Computed values

Crystal; Space group; Case; Theory; Remark; Result
Ti5Ge2As2; Cmce; -; r2SCAN; metallic, and in good metals electrons carry most of the heat; "B/G 2.15; vl 6.06 km s⁻¹; shear wave velocity 3.25 km s⁻¹; average elastic wave velocity vm 3.63 km s⁻¹; Debye temperature TD 427 K; theoretical minimum κL 1.1 W m⁻¹ K⁻¹"
MgZn intermetallic; Cmcm; -; r2SCAN; -; "abs(CQ) for Zn 14.3 MHz; highest NQR transition frequency for Zn 4.13 MHz"
LiTlS (lithium thallium sulfide); P3m1; -; LDA; -; electron band mass 0.45 mₑ
TaW5Mo intermetallic; Fmm2; -1.5% biaxial strain in the (001) plane; GAM; -; average DOS within approximately ±0.2 eV of the Fermi level 0.395 states/eV per atom
La2MnRh3Ge4 (lanthanum manganese rhodium germanide); P-4m2; -; r2SCAN; -; "principal EFG component Vzz at the La site -5.07 ×10²¹ V/m²; EFG asymmetry (La) 0.16; abs(CQ) for La 25.3 MHz; highest NQR transition frequency for La 5.40 MHz; principal EFG component Vzz at the Mn site 0.51 ×10²¹ V/m²; EFG asymmetry (Mn) 0.14"
Ba4CdRe2O12 (barium cadmium rhenium oxide); R3m; -; r2SCAN; -; electron band mass 2.80 mₑ
Cs2AgAuTe2 (cesium silver gold telluride); P-6m2; -; PBEsol; -; formation energy from the elements -0.6 eV atom⁻¹
KP2TeO8; P-3; -; r2SCAN; -; "per-atom electron population of the occupied Te(5p) states 1.5; band center ε_5p − E_VBM of occupied Te states -8.23 eV; per-atom electron population of the occupied O(2p) states 4.9; band center ε_2p − E_VBM of occupied O states -4.08 eV"